DFT results

AgAlSeS (I2$_1$2$_1$2$_1$, orthorhombic); MACE-MPA-0 (machine-learned potential); unit-cell volume (Z = 4): 376.2 Å³; volume per atom: 23.52 Å³
Ti (Cmcm, orthorhombic); PET-OMat-S (machine-learned potential); unit cell volume: 69.31 Å³; number of atoms in the cell: 4; volume per atom: 17.33 Å³
Ba$_2$CuAgAu$_6$ (C2/m, monoclinic); r2SCAN; unit-cell volume: 490.0 Å³; number of formula units Z: 2
ScZrTi2P2 (I4mm); r2SCAN; unit cell volume (Z = 2): 198.2 Å³